HgZn2S2Te in Imm2 by PET-MAD-S 1.6 (machine-learned potential) → unit cell volume (12 atoms) 290.3 Å³
B19 VPt by r2SCAN meta-GGA → unit cell volume 56.21 Å³, number of atoms in the cell 4
Tm2Ni3Si4 in No. 64 by DFT (PBE) → unit cell volume 527.4 Å³, number of atoms in the cell 36
TiCo in P-6m2 by MACE-MPA-0 (machine-learned potential) → unit cell volume 27.11 Å³, number of atoms in the cell 2
CaAuGa6 in P4/mmm by DFT (PBEsol) → unit cell volume 155.0 Å³, number of formula units Z 1, volume per atom 19.37 Å³
SiGe in Pmma by DFT (PBEsol) → unit cell volume 170.4 Å³, number of formula units Z 4, volume per atom 21.30 Å³
YLaAl2O6 in No. 164 by r2SCAN meta-GGA → unit cell volume 126.0 Å³, number of formula units Z 1
ZrTiGe2Se2 in No. 99 by r2SCAN meta-GGA → unit cell volume 109.4 Å³, number of formula units Z 1, volume per atom 18.23 Å³
Sc4YN5 in No. 166 by MACE-MPA-0 (machine-learned potential) → unit cell volume (hexagonal axes, 30 atoms) 365.6 Å³
Sc3Se2S2 in No. 12 by r2SCAN+D3(BJ) → unit cell volume (14 atoms) 291.7 Å³
OsC2 in No. 59 by PET-OMat-S (machine-learned potential) → unit cell volume 72.79 Å³, number of formula units Z 2, volume per atom 12.13 Å³
Cu2HgPbS4 in No. 121 by r2SCAN meta-GGA → unit cell volume 355.3 Å³, number of atoms in the cell 16
Ni6GaSi2 in No. 189 by DFT (PBEsol) → unit cell volume 98.16 Å³, number of atoms in the cell 9
CaPN in P21/m by SCAN+rVV10 → unit cell volume 98.71 Å³, number of formula units Z 2
Ta2W3Mo4 in No. 164 by r2SCAN meta-GGA → unit cell volume 145.3 Å³, number of formula units Z 1
HfSi4C5 in No. 156 by GFN1-xTB (tight binding) → unit cell volume 122.8 Å³, number of atoms in the cell 10, volume per atom 12.28 Å³
PaTe in No. 221 by r2SCAN+rVV10 → unit cell volume 53.20 Å³, number of atoms in the cell 2
Mo3Ag in Immm by optB88-vdW → unit cell volume 130.7 Å³, number of atoms in the cell 8
Bi2TlO4F in No. 12 by r2SCAN meta-GGA → unit cell volume (Z = 2) 234.7 Å³
sudburyite (PdSb) in P63/mmc by PET-OMAD-S (machine-learned potential) → unit cell volume 80.68 Å³, number of formula units Z 2
Ba2UCoO6 in No. 225 by r2SCAN meta-GGA → unit cell volume (40 atoms) 581.4 Å³, volume per atom 14.53 Å³
CaCuAs2 in No. 62 by r2SCAN meta-GGA → unit cell volume (Z = 4) 318.9 Å³, volume per atom 19.93 Å³
In5Bi3 in No. 140 by r2SCAN meta-GGA → unit cell volume (32 atoms) 924.6 Å³
Mg3RuO5 in C2/m by r2SCAN meta-GGA → unit cell volume 376.2 Å³, number of formula units Z 4